{"compound": "AgScY2O", "space_group": "P4/mmm", "method": "DFT-r2SCAN", "absorption of a small sphere in water (400 to 700 nm) [μm²/μm³]": 24, "absorption of a small sphere in water (700 to 1350 nm) [μm²/μm³]": 6.5}
{"compound": "MnMg3O4", "space_group": "Cmmm", "method": "DFT-HSE06", "calculated least direct gap [eV]": 3.88}